Computed values

Crystal & Space group & Theory & Result \\
\hline
CsCaInSe$_3$ & Cmcm, #63 & r²SCAN+rVV10 & VBM-referenced center of mass of the occupied Se 4p partial DOS -1.47 eV \\
Tl$_2$InGaTe$_4$ & I$\bar{4}$2m, #121 & r²SCAN+rVV10 & VBM-referenced center of mass of the occupied Te 5p partial DOS -2.21 eV \\
AuNpI$_5$ & C2/c, #15 & r²SCAN+rVV10 & VBM-referenced center of mass of the occupied I 5p partial DOS -1.86 eV \\
ZnIn2Se4 & I-4 & r²SCAN+rVV10 & VBM-referenced center of mass of the occupied Se 4p partial DOS -2.20 eV \\